DFT results

Task: estimate the r2SCAN+rVV10 result for BaAgCu2O4 (space group Cmmm).
Answer: conventional cell volume (16 atoms) 242.4 Å³